| compound | symmetry | method | result |
|---|---|---|---|
| KFeUSe3 | Cmcm | r2SCAN+rVV10 | E_F-referenced center of mass of the occupied U 5f partial DOS -0.98 eV; 4p-projected electron count per Se site in the occupied bands 4.6; E_F-referenced center of mass of the occupied Se 4p partial DOS -3.44 eV |
| Tl2CrU2S6 | C2/m | r2SCAN+rVV10 | N(E_F) with SOC 0.48 per eV per atom |